Calculated properties

## YZr3 in P6_3/mmc
HISS results
unit cell volume: 205.6 Å³
number of formula units Z: 2
volume per atom: 25.70 Å³